Computed values

As1 Ge1 P2 Sn2 (space group Fmm2)
functional: DFT (r2SCAN)
electrons per atom (filled shells, As 4s): 1.6
band centre from the Fermi level (filled shells, As 4s): -11.05 eV
electrons per atom (filled shells, As 4p): 3.5
band centre from the Fermi level (filled shells, As 4p): -3.52 eV
electrons per atom (filled shells, P 3p): 3.6
band centre from the Fermi level (filled shells, P 3p): -3.68 eV

Ti₂Cu intermetallic (space group I4/mmm)
functional: DFT (LDA)
density of states within about 0.2 eV of the Fermi level: 0.632 states/eV per atom
mean Fermi velocity: 3.255 10⁵ m/s

ordered Hf₀.₅Zr₀.₅Al (space group P4/mmm)
functional: DFT (r2SCAN)
states at Fermi level with spin-orbit coupling: 0.65 per eV per atom
cohesive energy with spin-orbit coupling: 5.13 eV/atom

PmCmV₂O₈ (space group I4̄m2)
functional: DFT (r2SCAN)
formation energy: -3.22 eV per atom